Crystal  Symmetry  Functional  Result
ZnPbTe2  P3m1  rev-vdW-DF2  unit cell volume (Z = 1) 145.0 Å³
Bi2AgSbO6  Pbcn  r²SCAN+rVV10  unit cell volume 593.6 Å³; number of formula units Z 4
Heusler Ni2MnSb  Fm-3m  DFT-PBEsol  unit cell volume 212.3 Å³; number of atoms in the cell 16
Zn2CdTe3  C2221  PET-OMAD-S+D3(BJ) (machine-learned potential)  unit cell volume 692.3 Å³; number of formula units Z 4
ReCsSiN4  P-3m1  r²SCAN+rVV10  conventional cell volume (14 atoms) 240.1 Å³; volume per atom 17.15 Å³
RbCl  R3m  DFT (r2SCAN)  conventional cell volume (hexagonal axes, Z = 6) 432.5 Å³
YPS  Pnma  DFT (r2SCAN)  conventional cell volume 236.1 Å³; number of formula units Z 4
hcp Cu  P63/mmc  EAM (force field)  unit cell volume (2 atoms) 23.95 Å³
VSr3O5  Pcca  r²SCAN+U  cell volume (Z = 8) 1020 Å³
GaAu2TlS4  I-4  HSE06+D3  unit cell volume 356.3 Å³; number of formula units Z 2
MgZnBe4N4  R3m  DFT (r2SCAN)  unit-cell volume (hexagonal axes) 237.0 Å³; number of formula units Z 3
AgZnGaS3  I-42d  hybrid DFT (HSE06)  volume of the unit cell 1013 Å³; number of atoms in the cell 48
Y2Pt3PdGa2  P3m1  r²SCAN+SOC  conventional cell volume (8 atoms) 148.9 Å³
Ge2Te3  P-31m  hybrid DFT (HSE06)  cell volume V (Z = 2) 309.1 Å³
PbGe2C  P-6m2  AM05  unit cell volume (8 atoms) 166.0 Å³; volume per atom 20.75 Å³
ZnCuTa  Imma  DFT-PBE  volume of the conventional unit cell (Z = 4) 172.9 Å³